Calculated properties

AlIn2As3 (Cmc21) / DFT-PBEsol / volume of the conventional unit cell: 628.3 Å³ / number of atoms in the cell: 24 / volume per atom: 26.18 Å³
CdMg<sub>3</sub>O<sub>4</sub> (Pmmm, no. 47) / DFT (LDA) / cell volume V: 81.27 Å³ / number of formula units Z: 1 / volume per atom: 10.16 Å³